Calculated properties

Q: What does r²SCAN+U+rVV10 give for K₃Mn₂Br₂Cl₅ (space group I4/mmm)?
A: The computed energy band gap is 4.5 eV.

Task: estimate the DFT-r2SCAN result for Au₂InSn₂Si₃ (space group C2/m).
Answer: computed energy band gap 0.0 eV